Simulation summary

FeSe₃O₉ (Cc, monoclinic) by r2SCAN+U → max. atomic-sphere spin moment m_s 3.47 μB, average spin splitting within 1 eV below the valence band maximum 0.004 eV, average spin splitting in the lowest 1 eV of unoccupied states 0.029 eV, stabilization energy of the best altermagnetic state over the best competing magnetic state 0.1 meV per magnetic atom
Zr3CrAl3Si2 (P-62m) by LDA (VWN) → calculated electronic band gap 0.00 eV
Cu₃Au₈Zn₂ (Cmmm, orthorhombic) by DFT (r2SCAN) → ε_2^inter(3 eV) 8.0, ε_2^inter(5 eV) 4.6
Sc₂Cu₃Ga (Fmmm, orthorhombic) by DFT (r2SCAN) → density of states at the Fermi energy 0.60 per eV per atom
Sb₂Te₅ (C2/m, monoclinic) by r2SCAN+rVV10 → bulk modulus 10 GPa
Sr₂InTaO₆ (C2/m, monoclinic), Sr antisite on the In site (Sr(In)) by r2SCAN with HSE06 band edges → full width at half maximum of the emission band at 300 K for electron capture at charge 0 0.76 eV
Ba₂Au₄Ge₃Bi (P4̄m2, tetragonal) by DFT (r2SCAN) → ε_2^inter(3 eV) 12, ε_2^inter(5 eV) 7.9
rock-salt VN (Fm-3m) by HSE06+D3 → E_form -1.39 eV atom⁻¹; vs measured: formation enthalpy = -217 kJ/mol (cubic)
InAl₃As₄(010) surface (Pmn2₁, orthorhombic) by r2SCAN+rVV10 → VBM depth below vacuum 5.47 eV
Hg3Tl6Se2S (C2/m) by r2SCAN+rVV10 → density of states at the Fermi level with spin-orbit coupling 0.06 per eV per atom
MgBeSe₂ (Cm, monoclinic), p-type carriers by HSE06 + spin-orbit coupling → S (900 K, doping 1e+18 cm⁻³) 689 uV/K, S (900 K, doping 1e+19 cm⁻³) 492 uV/K, S (900 K, doping 1e+20 cm⁻³) 300 uV/K, S (900 K, doping 1e+21 cm⁻³) 140 uV/K
BaNbP₂O₈ (P3̄m1, trigonal) by MS-B86bl → D(E) averaged from about 0.4 eV below to about 0.4 eV above E_F 0.374 states/eV per atom